With GGA-PBE, we obtain for trigonal Bi2Na3PS6 (P-3m1) a volume of the unit cell (12 atoms) of 271.6 Å³ and a volume per atom of 22.63 Å³.

With LDA, we obtain for Pb2HfSnO6 (P4/mmm) a cell volume V of 133.8 Å³, a number of formula units Z of 1 and a volume per atom of 13.38 Å³.

Calculations on NbV2B2 (P4/mbm) with r²SCAN yield a unit cell volume (Z = 4) of 215.4 Å³ and a volume per atom of 10.77 Å³.

Calculations on TiSnO4 (Cmmm) with LDA yield a cell volume (Z = 2) of 131.0 Å³ and a volume per atom of 10.91 Å³.

With LDA, we obtain for rock salt BaO a cell volume V of 160.8 Å³ and a number of atoms in the cell of 8.

With r2SCAN+D3(BJ), we obtain for orthorhombic Ti2Ta (Cmmm) a unit cell volume of 203.7 Å³, a number of formula units Z of 4 and a volume per atom of 16.97 Å³.

Calculations on monoclinic MoP2 (C2/m) with PET-OMAD-S (machine-learned potential) yield a volume of the conventional unit cell (Z = 4) of 171.8 Å³ and a volume per atom of 14.32 Å³.

With r²SCAN, we obtain for orthorhombic Ag5Ti3Sr (Cmcm) a cell volume of 1443 Å³, a number of formula units Z of 8 and a volume per atom of 20.04 Å³.

With GGA-PBEsol, we obtain for tetragonal AgNi4Ca2Sb3 (P-4m2) a unit cell volume of 186.4 Å³ and a number of formula units Z of 1.

Calculations on trigonal AlIn2P2Sb (P3m1) with PET-MAD-S 1.6 (machine-learned potential) yield a unit cell volume of 161.2 Å³ and a number of atoms in the cell of 6.

With r²SCAN, we obtain for monoclinic Mo2TiZrC4 (C2/m) a unit cell volume of 174.4 Å³, a number of formula units Z of 2 and a volume per atom of 10.90 Å³.

Calculations on LiFeSi2O6 (C2/c) with GGA-PBE yield a volume of the conventional unit cell (40 atoms) of 439.2 Å³ and a volume per atom of 10.98 Å³.

Calculations on tetragonal Co3Hf5 (P4/mmm) with SevenNet-0 (machine-learned potential) yield a volume of the conventional unit cell of 139.4 Å³ and a number of atoms in the cell of 8.

Calculations on tetragonal NiBO2 (I-42d) with r2SCAN+U yield a volume of the conventional unit cell of 127.7 Å³ and a number of formula units Z of 4.

With PET-OMat-S+D3(BJ) (machine-learned potential), we obtain for triclinic SrCsI3 (P1) (remark: doubtful) a unit-cell volume of 259.5 Å³ and a number of atoms in the cell of 5.

With MACE-MPA-0 (machine-learned potential), we obtain for rhombohedral HCoO2 (R-3m) a unit-cell volume (hexagonal axes, Z = 3) of 95.77 Å³.

Calculations on tetragonal SnCdNaTlS4 (I-4) with HSE yield a unit cell volume of 439.0 Å³ and a number of formula units Z of 2.

With PET-OMat-S (machine-learned potential), we obtain for SnZrSe4 (I-4) a volume of the conventional unit cell of 417.5 Å³ and a number of atoms in the cell of 12.

Calculations on monoclinic C5H4OS2Br2 (C2/c) with r2SCAN+D4 yield a unit cell volume of 839.4 Å³, a number of atoms in the cell of 56 and a volume per atom of 14.99 Å³.

With r2SCAN+rVV10, we obtain for rhombohedral ReNa2Br6 (R-3) a unit cell volume (hexagonal axes, 27 atoms) of 766.0 Å³.

Calculations on trigonal Ga2PAs (P3m1) with PBE+D4 yield a unit cell volume of 86.15 Å³ and a number of formula units Z of 1.

With r2SCAN+U, we obtain for Ba2NdFeO6 (Fm-3m) a cell volume of 582.4 Å³ and a number of atoms in the cell of 40.

Calculations on orthorhombic Pb4GeSn3 (Cmm2) with HSE yield a unit cell volume (16 atoms) of 586.5 Å³ and a volume per atom of 36.65 Å³.

Calculations on cubic GaAl3Sb4 (P-43m) with GGA-PBEsol yield a cell volume (8 atoms) of 232.5 Å³ and a volume per atom of 29.06 Å³.